- C$_{14}$H$_8$Fe$_2$N$_6$O$_4$S$_4$ (space group No. 2): HSE06+D3 longest Fe–neighbour distance in the first coordination sphere 1.763 Å